Calculations on LaOsSi2Y2 (Pnma, #62) with r2SCAN meta-GGA yield a cell volume (24 atoms) of 570.2 Å³.

With PET-OMat-S (machine-learned potential), we obtain for MnNd2Pb2Re (P-4m2, #115) a unit cell volume of 151.7 Å³ and a number of formula units Z of 1.

Calculations on Co4Sb3SnZr8 (Cm, #8) with DFT (PBEsol) yield a cell volume V of 615.7 Å³ and a number of atoms in the cell of 32.

With r2SCAN+rVV10, we obtain for CuMnNaTe3 (P21/m, #11) a unit cell volume (12 atoms) of 301.8 Å³ and a volume per atom of 25.15 Å³.

With DFT (PBE), we obtain for marcasite-type RuAs2 (Pnnm) a volume of the conventional unit cell of 103.4 Å³ and a number of atoms in the cell of 6.

Calculations on HgSe (P42/mnm, #136) with PET-OMAD-S (machine-learned potential) yield a cell volume V of 243.1 Å³ and a number of formula units Z of 4.

With HSE06 hybrid DFT, we obtain for RuRhAl2 (P4/mmm) a unit cell volume of 52.35 Å³ and a number of atoms in the cell of 4.

With DFT (PBE), we obtain for CrO6ScV2 (C2/c, #15) a conventional cell volume (Z = 4) of 465.6 Å³ and a volume per atom of 11.64 Å³.

With MACE-MPA-0+D3(BJ) (machine-learned potential), we obtain for Se2Te3Zn5 (Cm, #8) a volume of the unit cell (20 atoms) of 521.5 Å³.

Calculations on RuTm3 (Pnma, #62) with r2SCAN meta-GGA yield a unit-cell volume (Z = 4) of 397.3 Å³.

With PET-OMAD-S (machine-learned potential), we obtain for AlCu6Zn (P-6m2, #187) a cell volume of 94.99 Å³ and a number of atoms in the cell of 8.

Calculations on AsClF4 (Pmmn, #59) with rev-vdW-DF2 yield a unit cell volume of 228.2 Å³ and a number of atoms in the cell of 12.

Calculations on As3Co2La (Pbcm, #57) with r2SCAN+rVV10 yield a volume of the unit cell (48 atoms) of 820.8 Å³ and a volume per atom of 17.10 Å³.

With DFT (PBEsol), we obtain for K2O (P42/mnm, #136) a unit-cell volume of 152.4 Å³, a number of formula units Z of 2 and a volume per atom of 25.40 Å³.

Calculations on Ag2CdZrSSe3 (Amm2) with r2SCAN meta-GGA yield a conventional cell volume of 873.2 Å³ and a number of formula units Z of 4.

With MACE-MPA-0 (machine-learned potential), we obtain for Hg2PBr (P3m1) a volume of the conventional unit cell of 109.1 Å³ and a number of atoms in the cell of 4.